[r2SCAN+rVV10] Cs2LaInCl6 in P21/c: average volume per atom = 36.0 Å3/atom
[r2SCAN] tetragonal Ga₃Mn₂Si₂ in I4/mmm: net magnetization = 0.00 μ_B/atom
[PBEsol] orthorhombic Cl₃Cs₂Tl in Immm: lowest optical phonon frequency at Γ (imaginary shown as negative) = -49.92 cm^-1, relative permittivity εr (electronic contribution, averaged over directions) = 3.026, n∞ (orientational average) = 1.740
[r2SCAN] Y2MnGaC in P4/mmm: Curie-Weiss temperature θCW = -817 K
[r2SCAN] monoclinic Ga₃IrLa₂ in Cm: E_f = -0.77 eV per atom
[HSE06] tetragonal As₃MnRh₄Y₂ in P4̄m2: calculated energy gap = 0.00 eV
[r2SCAN with HSE06 band edges] monoclinic Li₅O₆Re in C2/m, H interstitial (Hᵢ) (remark: further charges may be stable): full width at half maximum of the emission band at 300 K for hole capture at charge 0 = 0.69 eV
[r2SCAN] ScZrZn2 in Cmcm: calculated energy gap = 0.00 eV
[r2SCAN+rVV10] tetragonal AlIrSc₂(110) surface in P4/mmm, 9.3 Å film: vacuum work function = 4.09 eV
[r2SCAN] trigonal Np₂O₉PbRb₃ in P3̄m1: net magnetization = 0.00 μ_B/atom
[r2SCAN and HSE06] tetragonal FMnPSr in P4/nmm: vibrational frequency with the highest IR intensity = 288 cm^-1, integrated intensity of the strongest infrared absorption band = 436 km/mol, sum of infrared (IR) band intensities = 1242 km/mol, wavenumber of the highest-lying longitudinal polar phonon = 386 cm^-1
[r2SCAN] tetragonal Cu₁₅SiZn₄ in P4/mmm: reflectivity (450 nm) = 49 %, reflectivity (550 nm) = 68 %, reflectivity (633 nm) = 83 %, reflectivity (650 nm) = 86 %